{"compound": "HfNbPtS6", "space_group": "P3m1, #156", "system": "uniaxial [11-20] strain of +2%", "method": "r2SCAN+D3(BJ)", "density of states within about 0.2 eV of the Fermi energy [states/eV per atom]": 0.267, "strain-induced change in total energy [meV/atom]": 3.648, "uniaxial stress (tension positive) [GPa]": 2.972}
{"compound": "RbSr2Ca3", "space_group": "P4/mmm, #123", "method": "HSE06", "density of states within about 0.2 eV of the Fermi energy [states/eV per atom]": 0.946}
{"compound": "InB4P4Sb", "space_group": "Imm2, #44", "method": "PBEsol", "density of states within about 0.2 eV of the Fermi energy [states/eV per atom]": 0.108}
{"compound": "Ti2AlC MAX phase", "space_group": "P63/mmc, #194", "system": "[1-100] axis strained by -3%, remaining dimensions unchanged", "method": "PBEsol", "density of states within about 0.2 eV of the Fermi energy [states/eV per atom]": 0.355, "strain-induced change in total energy [meV/atom]": 13.12, "uniaxial stress (tension positive) [GPa]": -10.34}